At the r²SCAN+rVV10 level, Cs5PS4Cl2 [Amm2, #38] shows a hole effective mass along the a axis of 1.3 m_0.
At the r²SCAN+U level, cesium ferrate [Pnma, #62] shows a hole effective mass along [010] of 8.0 m_0, a hole effective mass along the a axis of 17 m_0 and a m*_h,∥c of 24 m_0.
According to DFT (r2SCAN), columbite-type magnesium metavanadate has a m*_h,∥c of 2.4 m_0, a hole effective mass along the a axis of 2.6 m_0 and a hole effective mass along [010] of 7.4 m_0.
According to r²SCAN+rVV10, C14H10Br2N2 [P21/c, #14] has a hole effective mass along [010] of 5.0 m_0 and a hole effective mass along the a axis of 6.5 m_0.
At the r²SCAN+rVV10 level, C4H7ONICl [P-1, #2] shows a hole effective mass m_h* at 16° to the [1−1−1] axis of 1.2 m_0, a m* of holes at 34° from the normal to (100) of 4.1 m_0 and a hole effective mass m_h* at 8° to the [01−1] axis of 13 m_0.
At the DFT (r2SCAN) level, ordered CuTe0.5Se1.5 [Cc, #9] shows a hole effective mass along [010] of 0.66 m_0, a m_h* along [10−1] of 1.2 m_0 and a hole effective mass m_h* at 6° to the [101] axis of 3.4 m_0.
According to r²SCAN+rVV10, CsPa2Cl8 [P-1, #2] has a hole effective mass m_h* at 6° from [010] of 25 m_0.
According to DFT (r2SCAN), BaCa2(AsO4)2 [R-3, #148] has an effective hole mass parallel to the ab plane of 13 m_0 and a m*_h,∥c of 4.3 m_0.
At the DFT (r2SCAN) level, BaInF5 [P212121, #19] shows a hole effective mass along the a axis of 6.7 m_0 and a hole effective mass along [010] of 29 m_0.
According to r²SCAN+rVV10, SrAg2SeS [I4cm, #108] has an effective hole mass parallel to the ab plane of 0.64 m_0 and a m*_h,∥c of 4.1 m_0.
At the r²SCAN+U level, RaLaFeO4 [I4mm, #107] shows an effective hole mass parallel to the ab plane of 0.55 m_0.
According to r²SCAN+rVV10, Rb3Dy2TmS6 [C2/m] has a hole effective mass along [010] of 0.63 m_0, a hole effective mass along the a axis of 0.64 m_0 and an effective hole mass along the ab-plane normal of 4.5 m_0.
At the DFT (r2SCAN) level, CsAuI4O12 [P-1, #2] shows a hole effective mass m_h* at 16° to the [1−10] axis of 5.2 m_0, a hole effective mass m_h* at 14° to the [110] axis of 11 m_0 and a hole eff. mass (20° from c) of 21 m_0.
At the DFT (r2SCAN) level, ordered Na0.75Li0.25AgF2 [C2/m, #12] shows a hole eff. mass (3° from c) of 5.8 m_0, a hole effective mass along [010] of 12 m_0 and a m* of holes at 3° from the normal to (100) of 44 m_0.
At the DFT (r2SCAN) level, Ca3Sm2UP6 [C2/m] shows a m* of holes at 8° from the normal to (100) of 0.67 m_0, a hole effective mass along [010] of 1.3 m_0 and a hole eff. mass (8° from c) of 1.8 m_0.
According to r²SCAN+rVV10, Ba2ZnZrSe5 [Cmc21, #36] has a hole effective mass along the a axis of 1.2 m_0, a m*_h,∥c of 1.2 m_0 and a hole effective mass along [010] of 1.4 m_0.
At the r²SCAN+rVV10 level, C4H13Na5O16P2 [C2/c, #15] shows a hole effective mass along [010] of 30 m_0 and a hole mass 12° off the ab-plane normal of 50 m_0.
According to DFT (r2SCAN), Ni2GaSeS2 [P1, #1] has a hole effective mass m_h* at 7° to the [1−10] axis of 1.1 m_0, a hole effective mass m_h* at 9° to the [110] axis of 2.2 m_0 and a hole mass 7° off the ab-plane normal of 5.6 m_0.
At the r²SCAN+U level, MnCr(PO4)2 [P1, #1] shows a hole effective mass m_h* at 7° from [010] of 5.9 m_0 and a hole effective mass m_h* at 7° to the [10−1] axis of 27 m_0.
At the DFT (r2SCAN) level, CaLa2HfO6 [R3] shows an effective hole mass parallel to the ab plane of 2.4 m_0 and a m*_h,∥c of 14 m_0.
According to DFT (r2SCAN), Cs2CdZn2O4 [C2/m, #12] has a hole effective mass along [010] of 0.92 m_0, a hole eff. mass (2° from c) of 14 m_0 and a m* of holes at 2° from the normal to (100) of 44 m_0.
At the DFT (r2SCAN) level, Cu2SiSe3 [Cmc21, #36] shows a hole effective mass along the a axis of 0.63 m_0, a hole effective mass along [010] of 0.82 m_0 and a m*_h,∥c of 0.99 m_0.
According to DFT (r2SCAN), Mn2HfS4 [P4122, #91] has an effective hole mass parallel to the ab plane of 0.81 m_0 and a m*_h,∥c of 3.3 m_0.
According to r²SCAN+rVV10, C13H8Cl2O [C2/c, #15] has a hole eff. mass (3° from c) of 8.7 m_0, a hole effective mass along [010] of 15 m_0 and a m* of holes at 3° from the normal to (100) of 38 m_0.